Simulation summary

* antiperovskite Sr3SnO [Pm-3m]: PBEsol conventional cell volume 132.0 Å³, number of formula units Z 1
* NbFe$_{4}$Pd [F$\bar{4}$3m, no. 216]: HSE06 volume of the conventional unit cell 330.1 Å³, number of atoms in the cell 24
* Sc$_{4}$InB$_{2}$S [P$\bar{6}$m2, no. 187]: LAK cell volume (Z = 1) 150.1 Å³
* tetragonal potassium azide: PET-MAD-S 1.6 (machine-learned potential) cell volume (16 atoms) 262.0 Å³
* Sn$_{2}$S$_{3}$Se [P2$_{1}$/m, no. 11]: PBE+D3(BJ) volume of the conventional unit cell 279.6 Å³, number of formula units Z 2
* Ti$_{2}$Ta$_{2}$NbVC$_{6}$ [Amm2, no. 38]: SevenNet-0 (machine-learned potential) unit-cell volume 254.7 Å³, number of formula units Z 2
* YMnSe3 [Pnma]: r2SCAN unit cell volume (Z = 4) 430.4 Å³
* MgWB$_{4}$ [Immm, no. 71]: r2SCAN unit cell volume 105.4 Å³, number of formula units Z 2, volume per atom 8.780 Å³
* BaRh2Zn [C2/m]: HISS cell volume (8 atoms) 186.8 Å³
* TiGeO$_{4}$ [Cmcm, no. 63]: HSE06 volume of the unit cell 279.4 Å³, number of atoms in the cell 24, volume per atom 11.64 Å³
* Tm$_{4}$FeS$_{6}$Se [Cm, no. 8]: PBE cell volume (24 atoms) 511.4 Å³
* VRhSn [F$\bar{4}$3m, no. 216]: HSE06 unit cell volume (12 atoms) 214.5 Å³, volume per atom 17.88 Å³
* ZrNi$_{2}$Si$_{2}$ [I4/mmm, no. 139]: r2SCAN unit cell volume 135.6 Å³, number of formula units Z 2
* D022 TaPd$_{3}$: r2SCAN unit cell volume 121.4 Å³, number of atoms in the cell 8
* SrCa$_{2}$S$_{3}$ [P$\bar{3}$m1, no. 164]: PBEsol cell volume V 142.8 Å³, number of formula units Z 1
* Nb4Cu3Rh [Pmmm]: HSE06 unit cell volume 119.7 Å³, number of atoms in the cell 8
* Li$_{2}$AgSn [F$\bar{4}$3m, no. 216]: PBEsol unit-cell volume (Z = 4) 270.5 Å³
* AgCu$_{2}$ [I4/mmm, no. 139]: MACE-MPA-0 (machine-learned potential) unit-cell volume 84.54 Å³, number of atoms in the cell 6, volume per atom 14.09 Å³
* cobalt monoboride [P2$_{1}$3, no. 198]: r2SCAN volume of the conventional unit cell (Z = 4) 62.32 Å³
* TiMn$_{2}$Ga [Fm$\bar{3}$m, no. 225]: r2SCAN (remark: doubtful) conventional cell volume (Z = 4) 228.9 Å³
* Mg$_{6}$S$_{3}$SeTe$_{2}$ [Pmm2, no. 25]: MACE-MPA-0 (machine-learned potential) volume of the conventional unit cell 329.8 Å³, number of formula units Z 1
* Ni$_{5}$Ir [P4/mmm, no. 123]: r2SCAN cell volume (Z = 1) 67.98 Å³
* BeCAs$_{2}$ [I$\bar{4}$2d, no. 122]: LAK conventional cell volume (Z = 8) 502.2 Å³, volume per atom 15.69 Å³
* Mg$_{4}$Pt$_{3}$Hg [P4/mmm, no. 123]: r2SCAN unit-cell volume (Z = 1) 131.9 Å³, volume per atom 16.49 Å³
* BaNa$_{6}$Sb [R$\bar{3}$m, no. 166]: WC conventional cell volume (hexagonal axes) 845.3 Å³, number of atoms in the cell 24
* zinc-blende calcium telluride: r²SCAN+rVV10 volume of the unit cell 349.6 Å³, number of formula units Z 4, volume per atom 43.70 Å³
* 3R-indium monoselenide: PBE+D3 unit cell volume (hexagonal axes, Z = 6) 362.2 Å³
* InGaSb$_{2}$ [I$\bar{4}$2d, no. 122]: r²SCAN+rVV10 unit cell volume 501.9 Å³, number of formula units Z 4
* Zr6RhTe2 [P-62m]: r2SCAN cell volume V (9 atoms) 195.5 Å³
* AcLaTl$_{2}$Te$_{2}$Se$_{2}$ [P2/m, no. 10]: SevenNet-l3i5 (machine-learned potential) unit cell volume (8 atoms) 301.5 Å³, volume per atom 37.69 Å³
* KLi$_{2}$Bi [Pmmn, no. 59]: r2SCAN unit cell volume (Z = 2) 232.9 Å³, volume per atom 29.11 Å³
* GdGaO3 [C2/m]: SevenNet-0 (machine-learned potential) cell volume 260.5 Å³, number of formula units Z 4, volume per atom 13.03 Å³